According to DFT (r2SCAN), the (10-11) surface plane of hexagonal Sc₃In (P6₃/mmc) (terminated by 2 Sc over ScIn) has a scalar surface stress ½ Tr f (positive if tensile) of 1.2 N/m.